When orthorhombic Mn2FeCo (Amm2, orthorhombic) (superlattice with 1/1 periodicity) is calculated with r2SCAN, the average nearest-neighbor distance around Fe (CN = 11) is 2.405 Å.